According to DFT-r2SCAN, Li2Nb3O3 (R-3m) has a volume of the unit cell (hexagonal axes, Z = 6) of 584.2 Å³. At the rev-vdW-DF2 level, NaHf3Te6 (P-3m1) shows a unit-cell volume of 289.5 Å³ and a number of atoms in the cell of 10. At the DFT-r2SCAN level, Ta4Os (I4/m) shows a volume of the conventional unit cell (Z = 2) of 170.7 Å³. According to DFT-HSE06, Cd3HgS3Se (Pm) has a unit-cell volume of 211.7 Å³ and a number of atoms in the cell of 8. According to DFT (LDA), PbGePAs (R3m) has a volume of the conventional unit cell (hexagonal axes, 12 atoms) of 332.1 Å³ and a volume per atom of 27.67 Å³. At the DFT-PBEsol level, Ta2Nb3Pd (Cmmm) shows a conventional cell volume (12 atoms) of 204.5 Å³. According to DFT-PBEsol, CdZrSi2O7 (C2) has a unit cell volume (Z = 2) of 271.2 Å³. At the DFT-HSE06 level, Zn4ReN5 (Cc) shows a unit-cell volume of 494.4 Å³ and a number of formula units Z of 4. According to DFT-r2SCAN, Cs2CrO3 (Cmcm) has a cell volume of 536.4 Å³ and a number of formula units Z of 4. At the MACE-MPA-0+D3(BJ) (machine-learned potential) level, gallium orthovanadate (Cmmm) shows a unit cell volume (Z = 2) of 121.4 Å³. At the DFT-PBE level, Si5Ge7N16 (P1) shows a unit cell volume of 331.6 Å³ and a number of formula units Z of 1. At the GFN1-xTB (tight binding) level, W3S5Te (Cm) (remark: doubtful: it relaxed to a cell whose proportions differ from the given one's by over 8%) shows a volume of the conventional unit cell (18 atoms) of 315.0 Å³ and a volume per atom of 17.50 Å³. At the SevenNet-l3i5 (machine-learned potential) level, pentacopper silicide (C2/m) shows a cell volume of 142.5 Å³, a number of atoms in the cell of 12 and a volume per atom of 11.88 Å³. According to GFN1-xTB (tight binding), CoSi (Fm-3m) has a unit cell volume (Z = 4) of 104.3 Å³. At the DFT-r2SCAN level, TiVSi (P4/nmm) shows a unit-cell volume of 86.18 Å³, a number of atoms in the cell of 6 and a volume per atom of 14.36 Å³. At the DFT-HSE06 level, HfAgGe2 (P4/nmm) shows a cell volume V (8 atoms) of 142.4 Å³. At the DFT-r2SCAN level, In2PAs (P-4m2) shows a volume of the conventional unit cell of 108.3 Å³ and a number of formula units Z of 1. According to DFT-HSE06, eta-trimanganese dinitride has a cell volume V (10 atoms) of 112.7 Å³. According to DFT-HSE06, CaIn2SiO6 (Cc) has a cell volume of 526.1 Å³ and a number of formula units Z of 4. At the DFT-PBEsol level, Mg2RhNiSb2 (Ibam) shows a unit-cell volume of 447.2 Å³ and a number of atoms in the cell of 24. According to DFT-r2SCAN, Cu3Au5 (P4/mmm) has a volume of the unit cell of 122.5 Å³ and a number of atoms in the cell of 8. According to DFT-PBEsol, Ga2AlB2N5 (R3m) has a cell volume V (hexagonal axes) of 268.8 Å³ and a number of atoms in the cell of 30. According to r²SCAN+rVV10, Sr9Bi2Te6 (C2/m) has a conventional cell volume (Z = 4) of 2629 Å³. According to DFT-r2SCAN, Ni2InSn (Pmm2) has a volume of the conventional unit cell (12 atoms) of 203.8 Å³. According to HISS, MoCoPt2 (Cmcm) (remark: doubtful) has a unit cell volume (16 atoms) of 231.5 Å³ and a volume per atom of 14.47 Å³. According to TM, CsKPdGe2 (P-6m2) has a unit cell volume of 204.2 Å³ and a number of formula units Z of 1. At the DFT-r2SCAN level, Sc3Ag2Al7 (R-3m) shows a unit cell volume (hexagonal axes, Z = 3) of 641.5 Å³. According to DFT-PBE, Ba2LaInSe3S2 (Cmc21) has a unit-cell volume of 1100 Å³, a number of formula units Z of 4 and a volume per atom of 30.55 Å³. At the r²SCAN+rVV10 level, Ag2CdSiTe3S (Cm) shows a unit-cell volume of 453.9 Å³ and a number of atoms in the cell of 16. According to DFT (LDA), W3V (P4/mmm) has a unit cell volume (Z = 1) of 58.87 Å³ and a volume per atom of 14.72 Å³. According to DFT-PBE, Cs2SnPbI6 (P4/m) has a volume of the unit cell of 498.8 Å³, a number of atoms in the cell of 10 and a volume per atom of 49.88 Å³. At the MACE-MPA-0 (machine-learned potential) level, Pb2SbNbO6 (Amm2) (remark: doubtful: it relaxed to a cell whose proportions differ from the given one's by over 8%) shows a unit-cell volume (Z = 2) of 345.1 Å³ and a volume per atom of 17.26 Å³.